DFT results

Ti$_2$SnMoS$_8$ (space group Pmm2) by rev-vdW-DF2 => volume of the unit cell 237.4 Å³, number of formula units Z 1
Ga$_{12}$Al$_6$Ge (space group R$\bar{3}$) by DFT (r2SCAN) => volume of the unit cell (hexagonal axes) 1072 Å³, number of atoms in the cell 57, volume per atom 18.80 Å³
AlB3P4 (space group P-43m) by DFT (LDA) => volume of the unit cell 107.1 Å³, number of formula units Z 1
AuBiSe$_2$ (space group P3m1) by PET-OMat-S (machine-learned potential) => volume of the unit cell 127.7 Å³, number of formula units Z 1